r2SCAN with HSE06 band edges predicts that Na vacancy in NaHf2(AsO4)3 (space group R-3c) (remark: further charges may be stable) has an E(−/0) - E_VBM of 1.23 eV and an E_CBM - E(−/0) of 4.96 eV.
r2SCAN with HSE06 band edges predicts that V_O in orthorhombic yttrium scandium oxide (YScO3) (space group Ibca, No. 73) (site 16f at 0.12 0.11 0.16) (remark: further charges may be stable) has an E(+/2+) - E_VBM of 3.24 eV, an E_CBM - E(+/2+) of 2.38 eV, an E(0/+) - E_VBM of 4.18 eV, an E_CBM - E(0/+) of 1.44 eV, an E(−/0) - E_VBM of 5.08 eV and an E_CBM - E(−/0) of 0.54 eV.
HSE06 predicts that Sn_Sr in orthorhombic strontium tin oxide (Sr2SnO4) (space group Cmce, No. 64) (remark: further charges may be stable) has an E(0/2+) - E_VBM of 2.46 eV and an E_CBM - E(0/2+) of 2.15 eV.
HSE06 gives N_Si in orthorhombic antiperovskite Sr3SiO an E(0/+) - E_VBM of 0.41 eV and an E_CBM - E(0/+) of 0.30 eV.
r2SCAN with HSE06 band edges predicts that V_O in alpha-AgI3O8 (site 4c at 0.08 0.25 0.41) (remark: further charges may be stable) has an E(0/2+) - E_VBM of 1.21 eV and an E_CBM - E(0/2+) of 2.52 eV.
r2SCAN with HSE06 band edges gives V_Ta in orthorhombic BiTaO4 an E(2−/0) - E_VBM of 1.34 eV, an E_CBM - E(2−/0) of 3.11 eV, an E(3−/2−) - E_VBM of 1.65 eV and an E_CBM - E(3−/2−) of 2.80 eV.
HSE06 predicts that Mg vacancy in alpha-Mg3Bi2 (space group P-3m1) (site 1a at 0 0 0) has an E(−/0) - E_VBM of 0.00 eV, an E_CBM - E(−/0) of 0.24 eV, an E(2−/−) - E_VBM of 0.01 eV and an E_CBM - E(2−/−) of 0.23 eV.
HSE06 predicts that the N_i–C_Si complex in 4H-SiC (space group P6_3mc, No. 186) (remark: C_Si–N_i(+1) can rearrange into a lower defect; the host may rearrange around C_Si–N_i(+1); C_Si–N_i(0) can rearrange into a lower defect; C_Si–N_i can rearrange into a lower defect) has an E(0/+) - E_VBM of 1.50 eV and an E_CBM - E(0/+) of 1.64 eV.
r2SCAN with HSE06 band edges gives K_Ba in orthorhombic barium aluminum oxide (BaAl4O7) (space group Pnma, No. 62) (remark: further charges may be stable) an E(−/0) - E_VBM of 1.59 eV and an E_CBM - E(−/0) of 4.44 eV.
DD-RSH-CAM predicts that V_Mo in tetragonal Sr2ZnMoO6 has an E(3+/4+) - E_VBM of 0.72 eV, an E_CBM - E(3+/4+) of 3.98 eV, an E(6−/2−) - E_VBM of 3.20 eV and an E_CBM - E(6−/2−) of 1.49 eV.
HSE06 predicts that V_Al in orthorhombic gold aluminum telluride (AuAlTe2) (space group Ibam, No. 72) (remark: further charges may be stable) has an E(0/+) - E_VBM of 0.12 eV, an E_CBM - E(0/+) of 1.29 eV, an E(−/0) - E_VBM of 0.38 eV, an E_CBM - E(−/0) of 1.02 eV, an E(3−/−) - E_VBM of 1.35 eV and an E_CBM - E(3−/−) of 0.06 eV.
DD-RSH-CAM gives Mg_In in tetragonal ordered In0.5Ga0.5N (space group I-42d, No. 122) an E(−/0) - E_VBM of 0.04 eV and an E_CBM - E(−/0) of 1.56 eV.
r2SCAN+rVV10 with HSE06 band edges predicts that Sn_As in tetragonal BaGe2As2 (space group P4_2mc, No. 105) has an E(−/0) - E_VBM of 0.29 eV and an E_CBM - E(−/0) of 0.41 eV.
HSE06 gives Er_Pr in hexagonal PrErH2Cl4 (space group P-6m2, No. 187) (remark: 4f levels left out) an E(0/+) - E_VBM of 0.78 eV and an E_CBM - E(0/+) of 4.22 eV.
HSE06 predicts that I_O in glassy O71.43Ta28.57 (mean over sites) (remark: this method failed its lab check; a learned potential made the glass; the carrier often lies away from the defect) has an E(−/+) - E_VBM of 4.29 eV and an E_CBM - E(−/+) of 0.59 eV.
r2SCAN+rVV10 with HSE06 band edges gives Si_S in monoclinic Ac3Si2S8I (space group C2/c, No. 15) (site 8f at 0.22 0.43 0.41) (remark: further charges may be stable) an E(−/0) - E_VBM of 2.15 eV, an E_CBM - E(−/0) of 1.86 eV, an E(2−/−) - E_VBM of 2.90 eV and an E_CBM - E(2−/−) of 1.10 eV.